Fm-3m Rb2O(100) on P63mc ZnO(10-10)
functional: r2SCAN+rVV10
work per unit area to separate the interface into two free surfaces: 0.548 J/m^2
shortest nearest-neighbor distance across the interface: 2.91 Å

Sr2RhIrIn4 (Amm2)
functional: DFT (r2SCAN)
ρλ along the worst axis: 30.5 ×10⁻¹⁶ Ω m²

DyBi2O4I (P4/mmm), Bi-on-Dy antisite defect
functional: r2SCAN with HSE06 band edges
remark: further charges may be stable; 4f levels left out
E(+1/+2) - E_VBM: 0.11 eV
E_CBM - E(+1/+2): 2.06 eV
E(0/+1) - E_VBM: 0.16 eV
E_CBM - E(0/+1): 2.01 eV

Cs2HgCoCl6 (Fm-3m)
functional: r2SCAN+U+rVV10
total magnetic moment per atom: 0.00 μB/atom